formula, space group, functional, result, experimental value
V6MoFe5, "Immm, no. 71", r2SCAN, shear modulus 92.8 GPa; Young's modulus 221 GPa; Poisson ratio 0.19; density 7.26 g/cm³; hydrostatic bulk modulus 120 GPa; universal anisotropy index 0.01, -
LaMoB3, "P21/m, no. 11", r2SCAN, shear modulus 129 GPa; Young's modulus 311 GPa; Poisson ratio 0.20; density 7.26 g/cm³; hydrostatic bulk modulus 174 GPa; universal anisotropy index 0.19, -
anticotunnite Li2O, -, r2SCAN, shear modulus 51 GPa; Young's modulus 126 GPa, Li2O (Fm-3m): Young's modulus = 140 GPa (ceramic)
Hf3Fe4P4, "Immm, no. 71", r2SCAN, shear modulus 87.5 GPa; Young's modulus 224 GPa; Poisson ratio 0.28; density 9.62 g/cm³; hydrostatic bulk modulus 166 GPa; universal anisotropy index 0.58, -